Calculated properties

Within derived from r2SCAN+U and from harmonic phonons (PBEsol), NiCoMn₂O₆ (R3) is found to have a PBEsol harmonic phonon heat capacity per unit volume at 298 K of 3.22 MJ/(m³·K).